orthorhombic YNbCo2Ge2Si2 (Immm, #71) | r²SCAN | conventional cell volume (32 atoms): 493.4 Å³
Li2TaNbO6 (R3) | GGA-PBEsol | conventional cell volume (hexagonal axes): 315.3 Å³ | number of atoms in the cell: 30
monoclinic Ga2AlBP4 (Pm, #6) | PET-MAD-S 1.6 (machine-learned potential) | conventional cell volume (8 atoms): 144.2 Å³
rhombohedral strontium aluminum tantalate (Sr2AlTaO6) (R-3m, #166) | HSE06 | conventional cell volume (hexagonal axes): 713.4 Å³ | number of atoms in the cell: 60
tetragonal Ca2Mg5Si3 (P4mm, #99) | PET-MAD-S 1.6 (machine-learned potential) | conventional cell volume (Z = 1): 226.7 Å³ | volume per atom: 22.67 Å³
orthorhombic arsenic | optB88-vdW (remark: doubtful: it relaxed to a cell whose proportions differ from the given one's by over 8%) | conventional cell volume: 201.3 Å³ | number of atoms in the cell: 8 | volume per atom: 25.17 Å³
delafossite YCuO2 (R-3m, #166) | r²SCAN | conventional cell volume (hexagonal axes): 183.7 Å³ | number of formula units Z: 3
tetragonal Rb3CrBr6 (I4/mmm, #139) | MACE-MPA-0 (machine-learned potential) | conventional cell volume: 831.5 Å³ | number of formula units Z: 2 | volume per atom: 41.58 Å³
tetragonal Zr3GeO8 (I-42m, #121) | MACE-MPA-0 (machine-learned potential) | conventional cell volume: 273.9 Å³ | number of atoms in the cell: 24
Al4NP2As (Pm) | GFN1-xTB (tight binding) | conventional cell volume (8 atoms): 152.2 Å³
HfRhIr (P63/mmc) | r²SCAN | conventional cell volume: 95.16 Å³ | number of atoms in the cell: 6
tetragonal NbMoRh2Al4 (P-4m2, #115) | GGA-PBEsol | conventional cell volume (Z = 1): 118.3 Å³
orthorhombic Ga2Al7 (Immm, #71) | r²SCAN | conventional cell volume: 290.3 Å³ | number of formula units Z: 2 | volume per atom: 16.13 Å³
A15 V3Sn (Pm-3n) | HSE12s | conventional cell volume: 117.7 Å³ | number of atoms in the cell: 8
anti-CdI2-type dititanium oxide (P-3m1, #164) | LDA | conventional cell volume: 34.87 Å³ | number of formula units Z: 1
hexagonal EuAuAs (P63/mmc, #194) | r²SCAN | conventional cell volume: 142.0 Å³ | number of atoms in the cell: 6
triclinic Na3LiMo6Se8 (P1, #1) | r²SCAN | conventional cell volume: 366.8 Å³ | number of formula units Z: 1 | volume per atom: 20.38 Å³
La2Au3Zn4Ga (P-4m2) | r²SCAN | conventional cell volume (10 atoms): 204.5 Å³ | volume per atom: 20.45 Å³
trigonal PtCuAl (P3m1, #156) | MACE-MPA-0 (machine-learned potential) | conventional cell volume (Z = 1): 42.99 Å³
monoclinic Zr2Se3S (P21, #4) | r²SCAN | conventional cell volume (12 atoms): 273.5 Å³ | volume per atom: 22.79 Å³
rhombohedral VRuCoSi3 (R3m, #160) | rev-vdW-DF2 | conventional cell volume (hexagonal axes, 18 atoms): 255.7 Å³
chalcopyrite copper gallium diselenide (I-42d, #122) | GGA-PBEsol | conventional cell volume (Z = 4): 347.4 Å³
triclinic Pd2Au8InSn (P-1, #2) | PET-OMat-S (machine-learned potential) | conventional cell volume (Z = 1): 218.0 Å³
monoclinic GdY17Ga6O36 (Cm, #8) | r²SCAN | conventional cell volume (120 atoms): 1594 Å³
trigonal Cd5O4(OH)2 (P-3m1, #164) | r2SCAN+rVV10 | conventional cell volume: 152.8 Å³ | number of atoms in the cell: 13
rhombohedral Pb3SiO6 (R-3, #148) | LDA | conventional cell volume (hexagonal axes, 30 atoms): 362.8 Å³
monoclinic AsPO4 (P21, #4) | r²SCAN | conventional cell volume: 155.0 Å³ | number of atoms in the cell: 12
tetragonal CsCl2 (I4/mmm, #139) | PET-OMat-S+D3(BJ) (machine-learned potential) | conventional cell volume (Z = 4): 459.8 Å³
w-aluminum nitride | PET-OMAD-S+D3(BJ) (machine-learned potential) | conventional cell volume: 41.11 Å³ | number of formula units Z: 2 | volume per atom: 10.28 Å³
cubic Cs2LiFeC6N6 (Fm-3m, #225) | GGA-PBEsol | conventional cell volume: 1137 Å³ | number of formula units Z: 4
CsCl-type MgTl | GGA-PBE | conventional cell volume: 50.00 Å³ | number of atoms in the cell: 2
trigonal FeScGaIrO6 (P3m1, #156) | r²SCAN | conventional cell volume (10 atoms): 109.4 Å³